Simulation summary

Formula, Space group, Functional, Remark, Result
PbS₂, P6₃mc, rVV10, doubtful: it relaxed to a cell whose proportions differ from the given one's by over 8%, unit-cell volume (Z = 2) 147.5 Å³; volume per atom 24.59 Å³
CoCuNi, Cm, EAM (force field), -, unit-cell volume 136.0 Å³; number of formula units Z 4
Al₃As₅B₂, R3m, LDA, -, "unit-cell volume (hexagonal axes, 30 atoms) 557.3 Å³"
InGaP2, R-3m, CHGNet 0.3.0 (machine-learned potential), -, "unit-cell volume (hexagonal axes, 12 atoms) 232.5 Å³; volume per atom 19.37 Å³"
HgMg₂Te₅Zn₂, R3m, r2SCAN, -, "unit-cell volume (hexagonal axes, 30 atoms) 958.6 Å³"
hcp Tc, P63/mmc, LAK, -, unit-cell volume 29.52 Å³; number of atoms in the cell 2
B₄Co₃Ir₃Sc₂, Cmmm, PBEsol, -, unit-cell volume (Z = 2) 275.1 Å³; volume per atom 11.46 Å³
BaGa₄Se₇, Pc, AM05, -, unit-cell volume (24 atoms) 639.6 Å³
AlNi₂W, P1̄, r2SCAN, -, unit-cell volume (Z = 20) 1003 Å³
N₃Nb₂Zr, P4/nmm, HSE06, -, unit-cell volume 131.9 Å³; number of formula units Z 2
CrSn₂, Fddd, PBEsol, -, unit-cell volume 891.6 Å³; number of formula units Z 16
K₂O₁₀S₃, C2, PBE, -, unit-cell volume (Z = 2) 535.8 Å³
NiRu₂, Cmcm, r2SCAN, -, unit-cell volume (Z = 4) 151.0 Å³
As₄Ga₅P, Cm, r2SCAN, -, unit-cell volume 444.3 Å³; number of formula units Z 2
ZrGeSi2O8, Pm, rigid-ion Morse (force field), -, unit-cell volume (Z = 1) 116.3 Å³
CSnTi₂ MAX phase, -, r2SCAN, -, unit-cell volume 119.4 Å³; number of formula units Z 2
In₂PSb, Pmc2₁, r2SCAN, -, unit-cell volume (8 atoms) 241.1 Å³; volume per atom 30.13 Å³
As₂LaRu₂, I4/mmm, r2SCAN, -, unit-cell volume (Z = 2) 190.8 Å³
Al₆CuW, P4/mmm, EAM (force field), -, unit-cell volume (Z = 1) 129.7 Å³
In7V4Se14, P3, r2SCAN, -, unit-cell volume 711.2 Å³; number of atoms in the cell 25; volume per atom 28.45 Å³
Ca₃FeO₆Rh, R3̄c, r2SCAN+U, -, "unit-cell volume (hexagonal axes, Z = 6) 780.8 Å³"
NiS₄Zr₂, Cm, r2SCAN+rVV10, -, unit-cell volume (Z = 2) 266.9 Å³
Be₅Hg₃S₇Se, P3m1, PET-MAD-S 1.6+D3(BJ) (machine-learned potential), -, unit-cell volume (Z = 1) 292.8 Å³; volume per atom 18.30 Å³
ScInGaAlS6, R3, r2SCAN, -, "unit-cell volume (hexagonal axes, Z = 3) 593.7 Å³"